First-principles data

Task: estimate the r²SCAN with spin–orbit coupling result for electrons in ThNF in #166.
Answer: peak relaxation-time-normalized power factor at 300 K 17 ×10¹⁰ W/(m K² s), peak relaxation-time-normalized power factor at 600 K 31 ×10¹⁰ W/(m K² s) and peak relaxation-time-normalized power factor at 900 K 41 ×10¹⁰ W/(m K² s)

Q: What does r2SCAN give for Sc$_{2}$S$_{3}$ in #148 (calculated at 600 K)?
A: The phonon frequency at which cumulative κ$_{lat}$ reaches 50% of the total is 66 1/cm and the phonon frequency at which cumulative κ$_{lat}$ reaches 90% of the total is 171 1/cm.

Task: estimate the r2SCAN result for LaAu$_{2}$InSi in #129.
Answer: C$_{11}$ 155 GPa, C$_{12}$ 50.4 GPa, C$_{13}$ 88.2 GPa, C$_{33}$ 145 GPa, C$_{44}$ 54.7 GPa and C$_{66}$ 40.0 GPa

Q: What does r²SCAN+U give for BaCu2F6 in C2/m?
A: The max. atomic-sphere spin moment m$_{s}$ is 0.81 Bohr magnetons.

Task: estimate the r²SCAN+rVV10 result for BaAgAs in #109.
Answer: average Ba Bader charge 1.33 e, average Ag Bader charge -0.23 e and average As Bader charge -1.10 e

Q: What does r2SCAN give for MgCu$_{4}$P$_{3}$ in #123?
A: The average Mg Bader charge is 1.69 e, the average Cu Bader charge is 0.24 e and the average P Bader charge is -0.88 e.

Task: estimate the r2SCAN result for YScIn2O6 in R3.
Answer: bulk modulus B 169 GPa

Q: What does HSE06 give for Si vacancy in Ag2CdSiSe4 in I-42m?
A: The trap level E$_{t}$ − E$_{v}$ (2+/+) is 0.51 eV, the trap depth E$_{c}$ − E$_{t}$ (2+/+) is 0.89 eV, the trap level E$_{t}$ − E$_{v}$ (+/0) is 0.79 eV, the trap depth E$_{c}$ − E$_{t}$ (+/0) is 0.61 eV, the trap level E$_{t}$ − E$_{v}$ (0/2-) is 1.10 eV and the trap depth E$_{c}$ − E$_{t}$ (0/2-) is 0.30 eV.

Task: estimate the GLLB-SC result for a sheet of AsSe$_{2}$ in #12 (3-layer).
Answer: calculated E$_{gap}$ 1.3 eV

Task: estimate the r²SCAN+rVV10 result for C$_{13}$H$_{17}$FO$_{3}$S in #4.
Answer: ΔE$_{f}$ -0.3 eV/atom

Task: estimate the r2SCAN result for La$_{4}$PtO$_{7}$ in #12 (remark: has imaginary modes).
Answer: min. phonon freq. (imag. as negative) -233 1/cm, largest phonon frequency in the Brillouin zone 770 1/cm and frequency of the highest longitudinal optical (LO) mode at the Γ point 673 1/cm

Task: estimate the PBEsol result for BAl$_{3}$Sb$_{4}$ in #160 (P = 0.5 GPa).
Answer: frequency of the lowest Γ-point optical mode (negative values denote imaginary frequencies) 38.37 1/cm

Q: What does r2SCAN give for Ca3Sc2Si3O12 in Ia-3d?
A: The highest infrared-active longitudinal optical mode frequency is 982 1/cm.

Task: estimate the r2SCAN result for the (001) face of BaCaCuO$_{3}$ in #12 (outermost layer Ba, subsurface O, from the bulk band edges) (remark: The ionisation energy lies outside the usual range, so it may be wrong).
Answer: surface electron affinity 0.2 eV

Task: estimate the PBEsol result for Ta2V3C2N3 in P-6m2.
Answer: elastic stiffness constant C$_{33}$ 846.8 GPa, elastic stiffness constant C$_{44}$ 173.0 GPa, Poisson's ratio ν$_{H}$ in the Hill approximation 0.247, longitudinal sound speed in the polycrystalline material 7.671 km s⁻¹, polycrystalline transverse sound velocity 4.445 km s⁻¹ and Debye characteristic temperature from elastic data 691.3 K

Q: What does r²SCAN+rVV10 give for 2H-WTe2 in P63/mmc (at 600 K)?
A: The lattice thermal conductivity κ$_{L}$ in the a direction is 13 W m-1 K-1, the κ$_{lat}$ (b axis) is 13 W m-1 K-1 and the κ$_{ph}$ ∥ c is 1.1 W m-1 K-1.

Q: What does r2SCAN give for PtAuF$_{6}$ in #2?
A: The pressure coefficient of the band gap dE_g/dP is -1.8 meV/GPa, the calculated slope of E$_{g}$ versus the natural logarithm of volume is 0.06 eV, the calculated volume deformation potential of the minimum direct band gap is -0.25 eV, the d(log moment)/d(log volume) is 0.04 and the bulk modulus under hydrostatic loading is 35.5 GPa.

Q: What does r²SCAN+rVV10 give for Cu$_{2}$Al$_{5}$ in #12?
A: The density of states N(E) averaged over approximately E$_{F}$ ± 0.2 eV is 0.320 states/eV per atom.

Task: estimate the r²SCAN+rVV10 result for Ba2Sr3Sb4 in P21/c.
Answer: shear modulus G 21.5 GPa, elastic modulus 53.4 GPa, Poisson's coefficient ν 0.24, density ρ 5.11 g/cm^3, bulk modulus under hydrostatic loading 34.2 GPa and universal elastic anisotropy index 0.18

Task: estimate the r2SCAN result for Ta2Fe4InGa in P4/mmm.
Answer: maximum local magnetic moment 2.21 Bohr magnetons, magnetization 0.00 T, magnitude of the spin polarization at the Fermi level 0.00 % and ferromagnetic stabilization energy relative to the lowest competing magnetic order -165 meV per magnetic atom

Task: estimate the LDA result for RbAgC$_{2}$ in #123.
Answer: ΔE$_{f}$ 0.5 eV/atom

Task: estimate the HSE06 result for RuIr$_{5}$Ga$_{4}$ in #123.
Answer: calculated E$_{gap}$ 0.0 eV

Q: What does Boltzmann equation in r²SCAN give for Cs$_{3}$Bi$_{2}$NbV$_{2}$O$_{12}$ in #9 (temperature: 300)?
A: The directionally averaged lattice contribution to the thermal conductivity at 300 K (DFT, r2SCAN) is 0.63 W m-1 K-1, the lattice thermal conductivity along the least conductive direction at 300 K (BTE, r2SCAN) is 0.52 W m-1 K-1, the κ$_{L}$ anisotropy (max/min) at 300 K from the r²SCAN phonon BTE is 1.52, the average phonon linewidth-to-frequency ratio at 300 K from the Boltzmann transport equation with r2SCAN is 5.04 % and the off-diagonal share of the lattice thermal conductivity at 300 K from r2SCAN Boltzmann transport is 51.89 %.

Q: What does HSE06 give for Cs$_{5}$UO$_{6}$ in #12?
A: The calculated E$_{gap}$ is 0.8 eV.

Q: What does r2SCAN give for the (100) surface of La2NiRhZn4 in Amm2 (ending in half a plane of Zn over Zn and LaRh)?
A: The electron work function is 3.9 eV.

Q: What does r²SCAN+rVV10 give for EuLuAgTe3 in Cmcm?
A: The magnetic moment is 1.2 μB/atom.

Task: estimate the r2SCAN result for Y$_{5}$Si$_{2}$O$_{12}$ in #12.
Answer: frequency of the lowest Γ-point optical mode (negative values denote imaginary frequencies) 136.0 1/cm

Q: What does r²SCAN+U+rVV10 shifted to the HSE06 gap give for CdMnCl$_{6}$ in #166?
A: The calculated optical absorption onset relative to E$_{g}$ is 0.13 eV, the energy at which direct absorption first reaches 10 per micrometre is 2.38 eV, the direct-transition absorption coefficient α(589 nm) is 0.00 per μm and the photovoltaic efficiency limit of a 0.5 μm film from direct optical transitions is 15.6 %.

Task: estimate the r2SCAN result for Ti$_{2}$NbC$_{2}$ in #15.
Answer: volume-normalized absorption cross section of a small nanosphere in water (400–700 nm) 15 μm²/μm³ and volume-normalized absorption cross section of a small nanosphere in water (700–1350 nm) 5.8 μm²/μm³

Q: What does r²SCAN with HSE06 band edges give for Zr$_{\mathrm{Tb}}$ in TbBi$_{2}$O$_{4}$Br in #123 (remark: 4f levels left out)?
A: The trap level E$_{t}$ − E$_{v}$ (+/0) is 2.27 eV and the trap depth E$_{c}$ − E$_{t}$ (+/0) is 0.01 eV.

Q: What does HSE06 with spin–orbit coupling give for holes in cubic LiRhO$_{2}$?
A: The Seebeck coefficient at 900 K and a carrier concentration of 1e+18 cm⁻³ is 917 uV/K, the Seebeck coefficient at 900 K and a carrier concentration of 1e+19 cm⁻³ is 719 uV/K, the Seebeck coefficient at 900 K and a carrier concentration of 1e+20 cm⁻³ is 520 uV/K and the Seebeck coefficient at 900 K and a carrier concentration of 1e+21 cm⁻³ is 322 uV/K.

Task: estimate the r2SCAN result for rock salt GaTe in #225 (shear strain of +2.25% between the [001] and [110] directions).
Answer: frequency of the lowest Γ-point optical mode (negative values denote imaginary frequencies) 65.90 1/cm